Compound	Space group	System	Method	Result
ordered Ba3Mg0.5Hg0.5	I4/mmm, tetragonal	-	PET-OMat-S (machine-learned potential)	elastic modulus C44 8.00 GPa; Hill-averaged Poisson ratio 0.228; isotropic aggregate VP 2.196 km s⁻¹; polycrystalline transverse sound velocity 1.304 km s⁻¹; θD from the mean sound velocity 115.1 K
Ni2SiTi	Fm-3m, cubic	-	HSE06	elastic modulus C44 95.31 GPa; Hill-averaged Poisson ratio 0.388
Au3NbS3Se	R3m, rhombohedral	in the Ag3NbS3Se lattice	PET-OMat-S (machine-learned potential)	elastic modulus C44 18.74 GPa; Hill-averaged Poisson ratio 0.273; isotropic aggregate VP 2.845 km s⁻¹; polycrystalline transverse sound velocity 1.589 km s⁻¹; θD from the mean sound velocity 172.4 K
AlB5N6	R3, rhombohedral	-	PET-OMAD-S (machine-learned potential)	elastic modulus C44 239.6 GPa; Hill-averaged Poisson ratio 0.187; Vickers hardness (empirical model) 38.39 GPa; isotropic aggregate VP 13.79 km s⁻¹; polycrystalline transverse sound velocity 8.554 km s⁻¹; θD from the mean sound velocity 1499 K
AlSiS3	P-31m	-	SevenNet-0 (machine-learned potential)	elastic modulus C44 28.56 GPa; Γ-point frequency of the computational cell's topmost phonon branch 451.2 cm^-1; Hill-averaged Poisson ratio 0.276; isotropic aggregate VP 6.435 km s⁻¹; polycrystalline transverse sound velocity 3.582 km s⁻¹; θD from the mean sound velocity 437.0 K
Ag2CuS4Sb	I-42m, tetragonal	-	PET-OMat-S (machine-learned potential)	elastic modulus C44 24.91 GPa; Hill-averaged Poisson ratio 0.359; isotropic aggregate VP 4.064 km s⁻¹; polycrystalline transverse sound velocity 1.905 km s⁻¹; θD from the mean sound velocity 224.9 K
Hf2N5NbZr2	R-3m, rhombohedral	-	PET-OMat-S (machine-learned potential)	elastic modulus C44 173.3 GPa; Hill-averaged Poisson ratio 0.275; isotropic aggregate VP 6.526 km s⁻¹; polycrystalline transverse sound velocity 3.633 km s⁻¹; θD from the mean sound velocity 530.1 K
LuFeGa5	P4/mmm	-	PET-OMat-S (machine-learned potential)	elastic modulus C44 56.57 GPa; Hill-averaged Poisson ratio 0.242; isotropic aggregate VP 4.438 km s⁻¹; polycrystalline transverse sound velocity 2.589 km s⁻¹; θD from the mean sound velocity 332.0 K
ordered Cd0.2Hg0.8Te	I-4, tetragonal	-	Stillinger-Weber (force field)	elastic modulus C44 18.67 GPa; Hill-averaged Poisson ratio 0.338; isotropic aggregate VP 2.870 km s⁻¹; polycrystalline transverse sound velocity 1.421 km s⁻¹; θD from the mean sound velocity 147.0 K
NiSi2Sr	R3m, rhombohedral	-	SevenNet-0 (machine-learned potential)	elastic modulus C44 20.80 GPa; Hill-averaged Poisson ratio 0.379; isotropic aggregate VP 4.654 km s⁻¹; polycrystalline transverse sound velocity 2.053 km s⁻¹; θD from the mean sound velocity 257.0 K
F6HfNa2	P-31m, trigonal	-	PET-MAD-S 1.6 (machine-learned potential)	elastic modulus C44 40.96 GPa; Hill-averaged Poisson ratio 0.280; isotropic aggregate VP 4.243 km s⁻¹; polycrystalline transverse sound velocity 2.344 km s⁻¹; θD from the mean sound velocity 325.4 K
Al2CoCuNi	P3m1, trigonal	-	PET-OMat-S (machine-learned potential)	elastic modulus C44 43.80 GPa; Hill-averaged Poisson ratio 0.322; isotropic aggregate VP 5.969 km s⁻¹; polycrystalline transverse sound velocity 3.057 km s⁻¹; θD from the mean sound velocity 430.3 K
CO2Ti6	P-31m, trigonal	-	PET-MAD-S 1.6 (machine-learned potential)	elastic modulus C44 87.62 GPa; Hill-averaged Poisson ratio 0.293; isotropic aggregate VP 7.687 km s⁻¹; polycrystalline transverse sound velocity 4.158 km s⁻¹; θD from the mean sound velocity 598.2 K
La3Rh2CuIn3	P-62m	-	PET-OMAD-S (machine-learned potential)	elastic modulus C44 42.86 GPa; Hill-averaged Poisson ratio 0.369; isotropic aggregate VP 3.516 km s⁻¹; polycrystalline transverse sound velocity 1.603 km s⁻¹; θD from the mean sound velocity 191.0 K
Cu2Al3	P-3m1	-	PET-OMAD-S (machine-learned potential)	elastic modulus C44 40.50 GPa; Hill-averaged Poisson ratio 0.314; isotropic aggregate VP 5.895 km s⁻¹; polycrystalline transverse sound velocity 3.067 km s⁻¹; θD from the mean sound velocity 419.1 K
Mo4RuV	P4/mmm, tetragonal	-	SevenNet-0 (machine-learned potential)	elastic modulus C44 19.10 GPa; Hill-averaged Poisson ratio 0.450; isotropic aggregate VP 5.389 km s⁻¹; polycrystalline transverse sound velocity 1.621 km s⁻¹; θD from the mean sound velocity 222.1 K